Simulation summary

K3Ba2PuO6 in C2/m by DFT-r2SCAN => energy offset ΔE to the next same-spin valence band 0.00 eV
GdYO2Br2 in P4mm by r2SCAN+rVV10 => energy offset ΔE to the next same-spin valence band 0.05 eV
CrFeRuSi in F-43m by DFT-r2SCAN => energy offset ΔE to the next same-spin valence band 0.00 eV
iron oxyfluoride (FeOF) in P4_2/m by r2SCAN+U => energy offset ΔE to the next same-spin valence band 0.00 eV
Ra4Mn3AmO12 in R-3m by r2SCAN+U => energy offset ΔE to the next same-spin valence band 0.00 eV
FeIn2TeSe3 in P1 by r2SCAN+rVV10 => energy offset ΔE to the next same-spin valence band 0.68 eV
Rb3CeBi2Se6 in C2/m by r2SCAN+rVV10 => energy offset ΔE to the next same-spin valence band 1.40 eV, energy spacing ΔE between the α- and β-spin valence-band tops 1.40 eV
Sr2MnS3 in Pnma by DFT-r2SCAN => energy offset ΔE to the next same-spin valence band 0.00 eV
Cs3RbAg2F9 in P-3m1 by DFT-r2SCAN => energy offset ΔE to the next same-spin valence band 0.28 eV
Rb2LiUSe4 in P2/m by r2SCAN+rVV10 => energy offset ΔE to the next same-spin valence band 0.00 eV
LiLuMnO3 in Cmcm by r2SCAN+U => energy offset ΔE to the next same-spin valence band 0.00 eV
CsPuSbO6 in Imma by DFT-r2SCAN => energy offset ΔE to the next same-spin valence band 0.61 eV